First-principles data

According to r2SCAN meta-GGA, tetragonal Cu2NF (No. 115) has a cell volume V (Z = 1) of 46.41 Å³.